Calculated properties

Within DFT (PBEsol), Ruddlesden-Popper ZrBa₂O₄ (I4/mmm, No. 139) is found to have a unit cell volume of 232.1 Å³, a number of atoms in the cell of 14 and a volume per atom of 16.58 Å³.

wurtzite BP was studied in PET-OMat-S (machine-learned potential), where its unit cell volume equals 47.09 Å³, its number of atoms in the cell equals 4 and its volume per atom equals 11.77 Å³.

rhombohedral PtMgO₃ (R3c, No. 161) was studied in HSE06 hybrid DFT, where its unit cell volume (hexagonal axes, 30 atoms) equals 310.9 Å³ and its volume per atom equals 10.36 Å³.

Within HSE06 hybrid DFT, Au2Se (P-3m1) is found to have a volume of the unit cell (Z = 1) of 60.47 Å³.

Within DFT (PBEsol), Mg2HfZr7Zn2 (I4mm) is found to have a unit cell volume of 503.5 Å³, a number of formula units Z of 2 and a volume per atom of 20.98 Å³.

Within DFT (PBE), orthorhombic Fe₄Cr₂HoAs₆ (Cmcm, No. 63) is found to have a unit-cell volume (52 atoms) of 770.1 Å³.

trigonal Ni₂LaCaAs₂ (P-3m1, No. 164) was studied in DFT (PBEsol), where its volume of the conventional unit cell (6 atoms) equals 116.0 Å³.

monoclinic ordered Zr₀.₂₅Ti₀.₇₅N (C2/m, No. 12) was studied in GFN1-xTB (tight binding), where its volume of the conventional unit cell (16 atoms) equals 150.2 Å³.

Within HSE06 hybrid DFT, Ra2LaBiO6 (I4/m) is found to have a volume of the conventional unit cell (Z = 2) of 347.8 Å³.

Within r2SCAN meta-GGA, defect chalcopyrite In₂HgTe₄ is found to have a cell volume of 507.4 Å³, a number of formula units Z of 2 and a volume per atom of 36.24 Å³.

NaSeO4 (P-1) was studied in DFT (PBEsol), where its volume of the conventional unit cell equals 172.8 Å³ and its number of atoms in the cell equals 12.

orthorhombic AuBaGe₂ (Cmcm, No. 63) was studied in r2SCAN meta-GGA, where its conventional cell volume (16 atoms) equals 395.1 Å³.

Within rev-vdW-DF2, FeCoSeTe (Pmm2) is found to have a cell volume (Z = 1) of 78.20 Å³.

Ti2Al (P63/mmc) was studied in r2SCAN meta-GGA, where its unit cell volume equals 98.70 Å³ and its number of formula units Z equals 2.

Within revTPSS, tetragonal Be₃Co₉Fe₄ (P4/mmm, No. 123) is found to have a unit-cell volume of 161.3 Å³ and a number of formula units Z of 1.

Sr3IrCrO6 (R-3c) was studied in PBE+U, where its volume of the conventional unit cell (hexagonal axes, 66 atoms) equals 911.5 Å³ and its volume per atom equals 13.81 Å³.

Within MACE-MPA-0 (machine-learned potential), SnSiFe6Ge4 (P6/mmm) is found to have a unit cell volume of 176.2 Å³, a number of formula units Z of 1 and a volume per atom of 14.68 Å³.

cubic ScCaO₂ (Fd-3m, No. 227) was studied in r2SCAN meta-GGA, where its cell volume (64 atoms) equals 776.3 Å³ and its volume per atom equals 12.13 Å³.

cubic OsRuHf₂ (Fm-3m, No. 225) was studied in r2SCAN meta-GGA, where its unit cell volume equals 271.5 Å³ and its number of atoms in the cell equals 16.

orthorhombic SnCuNi₂ (Amm2, No. 38) was studied in DFT (PBE), where its conventional cell volume (16 atoms) equals 215.2 Å³.

Within PBE+D3(BJ), orthorhombic WNbTe₄ (Pmn2₁, No. 31) is found to have a unit cell volume (Z = 2) of 296.2 Å³.

Within r2SCAN meta-GGA, MgNb2N4 (P-3m1) is found to have a unit cell volume (Z = 1) of 87.36 Å³.

rhombohedral Al₃InP₂As₂ (R3m, No. 160) was studied in vdW-DF2, where its unit-cell volume (hexagonal axes) equals 603.3 Å³ and its number of atoms in the cell equals 24.

Within r2SCAN meta-GGA, tetragonal OsSmLi₆ (P4/nmm, No. 129) is found to have a volume of the unit cell of 339.0 Å³ and a number of formula units Z of 2.

Y2MgPd2 (Immm) was studied in r2SCAN meta-GGA, where its unit cell volume equals 218.8 Å³, its number of formula units Z equals 2 and its volume per atom equals 21.88 Å³.

orthorhombic SnPd₂Ba (Pmmn, No. 59) was studied in r2SCAN meta-GGA, where its cell volume V (8 atoms) equals 207.7 Å³ and its volume per atom equals 25.96 Å³.

Within r2SCAN+rVV10, BaHBr (P4/nmm) is found to have a conventional cell volume (Z = 2) of 149.5 Å³ and a volume per atom of 24.92 Å³.

Within r2SCAN+U, V4O3F9 (P1) is found to have a cell volume of 200.6 Å³ and a number of atoms in the cell of 16.

orthorhombic Sn₂Si (C222₁, No. 20) was studied in r2SCAN meta-GGA, where its unit-cell volume (12 atoms) equals 383.5 Å³ and its volume per atom equals 31.96 Å³.

tetragonal In₂MgSiP₄ (I-4, No. 82) was studied in r2SCAN+rVV10, where its cell volume V equals 367.8 Å³, its number of atoms in the cell equals 16 and its volume per atom equals 22.99 Å³.

orthorhombic Ga₅Si₂As₅Te₄ (C222, No. 21) was studied in r2SCAN+rVV10, where its cell volume equals 1667 Å³ and its number of formula units Z equals 4.

Within r2SCAN+rVV10, triclinic IrPdZn₂S₅ (P-1, No. 2) is found to have a unit cell volume of 663.5 Å³ and a number of atoms in the cell of 36.